HSE06 hybrid DFT run on Nb₃VO₁₀ (P1, #1) finished: conventional cell volume = 297.0 Å³, number of formula units Z = 1
SevenNet-l3i5 (machine-learned potential) run on Li3Ta2NbO9 (P-3m1) finished: conventional cell volume (Z = 1) = 188.8 Å³, volume per atom = 12.59 Å³
r²SCAN+rVV10 run on CrPSe₃ (P1̄, #2) finished: conventional cell volume (20 atoms) = 443.2 Å³, volume per atom = 22.16 Å³
B3LYP run on NaSbTe2 (P4mm) finished: conventional cell volume (Z = 1) = 140.5 Å³, volume per atom = 35.12 Å³
MACE-MPA-0 (machine-learned potential) run on RbKBrI (P4/mmm, #123) finished: conventional cell volume (4 atoms) = 179.2 Å³, volume per atom = 44.81 Å³
DFT-LDA run on KTlTe2 (I4/mcm) finished: conventional cell volume = 504.2 Å³, number of atoms in the cell = 16, volume per atom = 31.51 Å³
r²SCAN+U+rVV10 run on KCu₂PdBr₈ (P1̄, #2) finished: conventional cell volume = 349.8 Å³, number of formula units Z = 1
optB86b-vdW run on Mo₃HSF₂₃ (I4mm, #107) finished: conventional cell volume = 990.6 Å³, number of atoms in the cell = 56, volume per atom = 17.69 Å³
rev-vdW-DF2 run on YAlC (Cmcm, #63) finished: conventional cell volume (12 atoms) = 194.5 Å³
DFT-LDA run on 3R-niobium diselenide (R3m, #160) finished: conventional cell volume (hexagonal axes, 9 atoms) = 183.9 Å³
revM06 run on MgZnTe₂ (R3m, #160) finished: conventional cell volume (hexagonal axes) = 370.8 Å³, number of formula units Z = 3
HSE06 hybrid DFT run on KNbS₃ (Cmc2₁, #36) finished: conventional cell volume (Z = 4) = 575.0 Å³
r2SCAN meta-GGA run on Al₃C₂ (C2/m, #12) finished: conventional cell volume = 490.8 Å³, number of formula units Z = 8
r²SCAN+D3(BJ) run on MgTe (R-3m) finished: conventional cell volume (hexagonal axes) = 393.6 Å³, number of atoms in the cell = 12, volume per atom = 32.80 Å³
r2SCAN meta-GGA run on Nb₂CS (R3m, #160) finished: conventional cell volume (hexagonal axes) = 163.6 Å³, number of formula units Z = 3
PET-OMat-S+D3(BJ) (machine-learned potential) run on Sn2TeSSe2 (P2/m) finished: conventional cell volume (12 atoms) = 313.3 Å³